Within DFT-r2SCAN, TlLiO2 [#26] is found to have a theoretical density of 7.48 g/cm³.
TlSbSe2 [#166] was studied in DFT-r2SCAN, where its theoretical density equals 6.97 g/cm³ and its atomization energy per atom equals 2.81 eV/atom.
Within DFT-r2SCAN, TlNaRb2F6 [#225] is found to have a theoretical density of 5.00 g/cm³, an energy relative to the most stable decomposition products of -41 meV/atom and an atomization energy per atom of 3.67 eV/atom.
GeNF [#29] was studied in r2SCAN+rVV10, where its theoretical density equals 4.68 g/cm³, its energy relative to the most stable decomposition products equals -14 meV/atom and its atomization energy per atom equals 4.49 eV/atom.
Within DFT-PBEsol, La3Al2Si2 [Immm] is found to have a theoretical density of 5.06 g/cm³ and a DOS at EF of 0.81 per eV per atom.
PdIF [#7] was studied in r2SCAN+rVV10, where its theoretical density equals 6.54 g/cm³, its energy relative to the most stable decomposition products equals 74 meV/atom and its atomization energy per atom equals 3.04 eV/atom.
Within DFT-PBEsol, AlGa3N4 [#121] is found to have a theoretical density of 5.445 g/cm³, an average nearest-neighbor distance ⟨dNN⟩ of 1.913 Å, a lattice constant a of 4.467 Å, a unit cell dimension c of 8.931 Å and a ⟨d⟩ from the N site to its 4 NNs of 1.934 Å.
RhMg2Sb [#225] was studied in DFT-r2SCAN, where its theoretical density equals 6.19 g/cm³ and its DOS at EF equals 0.342 per eV per atom.